DFT results

Crystal; Symmetry; System; Method; Electronic contribution to the dielectric constant as entered in AMSET
MgCdSe2; Pna21; temperature: 600, bands: hse06, carriers: electrons, doping: 19; perturbation theory (r2SCAN); 5.1